Within DFT (r2SCAN), MnKP (P4/nmm) (absolute temperature 600 K) is found to have an a-axis κph within one 100 nm crystallite of 3.8 W m⁻¹ K⁻¹, a lattice thermal conductivity along the b axis within a single 100 nm grain of 3.8 W m⁻¹ K⁻¹ and a lattice thermal conductivity along the c axis within a single 100 nm grain of 0.79 W m⁻¹ K⁻¹.